Computed values

MACE-MPA-0 (machine-learned potential) run on U2CuAuSn2 (space group P-3m1), 2 + 2 superlattice finished: G_Hill = 33.75 GPa, Young's modulus (Voigt–Reuss–Hill average) = 91.31 GPa, Poisson's ratio ν_H in the Hill approximation = 0.353, v_L (polycrystal) = 3.412 km/s, v_t (polycrystal) = 1.628 km/s, θ_D from the mean sound velocity = 197.1 K
r2SCAN+rVV10, quasi-harmonic to first order run on Cd4Mn5SbTe8 (space group I-4m2) finished: average linear thermal expansion coefficient at 300 K (dispersion-corrected r2SCAN) = 3.5 10⁻⁶/K, linear thermal expansivity α averaged from 300 K to 1000 K using the r2SCAN meta-GGA = 4.0 10⁻⁶/K, r2SCAN-calculated mean Grüneisen constant at 300 K = 0.36, constant-volume thermal pressure coefficient at 300 K from the r2SCAN functional = 0.44 MPa/K
DFT (PBEsol) run on CrNi3Al2 (space group Cmmm), at the lattice parameters of CrRu3Al2 finished: magnetic moment = 0.59 μ_B/atom
r2SCAN meta-GGA run on crystalline TaTiN2 gate on ZrO2, with 2 interfacial O atoms per nm² (remark: a learned potential made the glass; this method failed its lab check) finished: Φ_m,eff = 4.050 eV
r2SCAN meta-GGA run on TlPbO(AsO4) (space group C2/c) finished: O 2p electron count per atom (filled states) = 4.9, mean energy of the filled oxygen 2p states measured from the valence band edge = -2.21 eV
r2SCAN meta-GGA run on chalcopyrite Ga0.5Al0.5P, temp. 300 K finished: lattice thermal conductivity κ_L in the a direction = 46 W/mK, κ_L,b = 46 W/mK, κ_L,c = 46 W/mK
r2SCAN meta-GGA run on Gd2Si2O7 (space group C2/m), +0.75% biaxial strain in the (100) plane (remark: without LO-TO splitting) finished: ω_max(Γ) = 1068 1/cm
PBEsol+DMFT run on MoPd2Au2 (space group P-3m1) finished: largest local d moment surviving at long times in the paramagnet = 0.174 Bohr magnetons, instantaneous d-shell moment (maximum over sites) = 1.819 Bohr magnetons, quasi-particle mass in units of the bare band mass = 1.113
HSE06 hybrid DFT run on Ge3Se5O (space group P1) finished: calculated energy band gap = 1.95 eV
vdW-DF3-opt1 run on ordered SnS1.75Te0.25 (space group R3m) finished: volume = 24.4 Å^3/atom
r2SCAN+rVV10 run on Pnma Co2Si(101) on P63/mcm Ti5Si3(10-11) finished: W_sep = 4.90 J/m2, shortest distance across the interface = 2.16 angstrom, Φ(film) − Φ(substrate) = 1.46 eV
DFT-LDA run on Hf4NiGe (space group I422), neutral Ge-on-Ni antisite defect (GeNi), 24-atom supercell finished: N(E) within ~0.4 eV of E_F = 0.956 states/eV per atom
r2SCAN meta-GGA run on SrInIO6 (space group P-31c) finished: volume = 14.8 Å^3/atom
r2SCAN+rVV10 with HSE06 band edges run on Sn2TeSe6 (space group C2/m), substitutional Al on the Sn site (AlSn), in the growth environment that most promotes this defect finished: E_form at the VBM (q = 0) = 0.50 eV, E_form at the VBM (q = -1) = 0.51 eV
r2SCAN meta-GGA run on CaRuIrB2 (space group I-4m2) finished: elastic constant C11 = 295 GPa, elastic constant C12 = 82.9 GPa, elastic constant C13 = 36.2 GPa, elastic constant C33 = 130 GPa, elastic constant C44 = 23.3 GPa, elastic constant C66 = 155 GPa
r2SCAN + SOC run on NbO2 (space group P2/c), free holes (remark: The undoped crystal's own electrons and holes change the coefficient by 10 μV/K or more up to 10²¹ per cm³ at 300 K, up to 10²¹ at 600 K and up to 10²¹ at 900 K, and the second set's often at heavier doping and lower temperature too. Those values, of which some even have their sign reversed, hang on the overlap, and on giving electrons and holes the same relaxation time. r2SCAN can close a real gap) finished: S (900 K, doping 1e+18 cm⁻³) = -5 μV/K, S (900 K, doping 1e+19 cm⁻³) = -5 μV/K, S (900 K, doping 1e+20 cm⁻³) = -4 μV/K, S (900 K, doping 1e+21 cm⁻³) = 10 μV/K
DFT (PBEsol) run on LaY4LiS8 (space group I-4) finished: calculated energy band gap = 1.84 eV
MACE-MPA-0 (machine-learned potential) run on MgHg4STe4 (space group Imm2), uniaxial strain ε = -1% along [001] finished: min. optical phonon freq. at Γ (imag. as negative) = 18.44 1/cm
HSE06 hybrid DFT run on Na3MoF7 (space group Cm) finished: calculated energy band gap = 3.85 eV
r2SCAN+U run on AgMnVO4 (space group Pnma) finished: c_v at 298 K = 0.497 J/g·K
r2SCAN+rVV10 run on single-layer WSe2 in contact with AuIn2(111) finished: energy per unit area to separate the interface into unrelaxed slabs = 0.394 J/m2, interfacial separation d_int = 3.00 angstrom, work function Φ of the contact = 4.21 eV, vacuum-level shift ΔE_vac upon sheet adsorption = 0.0557 eV
r2SCAN+U run on NiCr5O9 (space group P-3) finished: mass density = 5.29 g cm⁻³
r2SCAN meta-GGA run on Tl3SrCd2F9 (space group P-3m1) finished: ΔE_f = -2.56 eV/atom
r2SCAN+rVV10 run on CsUTe6 (space group Pnma) finished: average Cs Bader charge = 0.79 e, average U Bader charge = 1.66 e, average Te Bader charge = -0.41 e